First-principles data

PtHfS$_{2}$Se$_{2}$ in No. 156
functional: rVV10
unit-cell volume: 135.8 Å³
number of formula units Z: 1
volume per atom: 22.63 Å³

Zn$_{4}$CdMg$_{3}$S$_{8}$ in No. 156
functional: PET-OMAD-S (machine-learned potential)
unit cell volume (16 atoms): 337.6 Å³
volume per atom: 21.10 Å³

Hf3ZrN4 in Cmmm
functional: PBE
unit cell volume: 188.5 Å³
number of formula units Z: 2

AlMoTiN in No. 187
functional: MS-B86bl
unit-cell volume: 105.3 Å³
number of atoms in the cell: 8
volume per atom: 13.16 Å³

monoclinic GaInO$_{3}$
functional: PET-OMAD-S (machine-learned potential)
cell volume (20 atoms): 247.7 Å³
volume per atom: 12.38 Å³

LaPbTe$_{2}$I in No. 25
functional: HSE06+D3
volume of the unit cell: 178.1 Å³
number of formula units Z: 1
volume per atom: 35.62 Å³

InY$_{3}$N$_{4}$ in No. 166
functional: r2SCAN
cell volume (hexagonal axes, 24 atoms): 339.2 Å³

Ti$_{3}$SrBa$_{2}$O$_{9}$ in No. 25
functional: rigid-ion Morse (force field)
remark: doubtful
cell volume (Z = 1): 188.6 Å³

HfLuB$_{8}$ in No. 65
functional: r2SCAN
unit cell volume (Z = 4): 378.4 Å³

RhCsS$_{2}$ in No. 160
functional: PBE
conventional cell volume (hexagonal axes): 274.2 Å³
number of formula units Z: 3
volume per atom: 22.85 Å³

Cu$_{9}$Au$_{2}$Pt in No. 164
functional: r2SCAN
unit cell volume: 153.9 Å³
number of formula units Z: 1
volume per atom: 12.83 Å³

NdHgPO in R-3m
functional: MACE-MPA-0 (machine-learned potential)
cell volume V (hexagonal axes, Z = 6): 489.0 Å³
volume per atom: 20.37 Å³

AlFeBiLaO$_{6}$ in No. 146
functional: MACE-MPA-0 (machine-learned potential)
remark: not the ground state
conventional cell volume (hexagonal axes): 360.4 Å³
number of atoms in the cell: 30

SnSi7C8 in P3m1
functional: GFN1-xTB (tight binding)
unit cell volume: 184.4 Å³
number of formula units Z: 1

Co$_{9}$MoTa$_{2}$ in No. 160
functional: LDA
unit-cell volume (hexagonal axes, 36 atoms): 399.9 Å³

Bi$_{7}$Ba$_{7}$O$_{18}$ in No. 148
functional: r2SCAN+U
unit cell volume (hexagonal axes, 192 atoms): 3575 Å³